Simulation summary

InAl<sub>7</sub>As<sub>7</sub>P (space group Cm, monoclinic) by PET-OMat-S (machine-learned potential) (remark: without LO-TO splitting) → ω<sub>max</sub>(Γ) 409 cm^-1
TaEuBa2O6 (space group R-3) by r2SCAN shifted to the HSE06 gap → long-wavelength refractive index 1.94, electronic part of the relative permittivity (ε<sub>el</sub>) 3.76, refractive index n (λ = 589 nm) 1.97, double refraction at long wavelengths 0.005, birefringence Δn at 589 nm 0.003, Abbe coefficient 36